r2SCAN+rVV10 predicts that olivine-type Ca2GeS4 has a volume of the unit cell of 700.8 Å³ and a number of formula units Z of 4.
SevenNet-0 (machine-learned potential) predicts that rock salt potassium fluoride has a volume of the unit cell (Z = 4) of 159.4 Å³.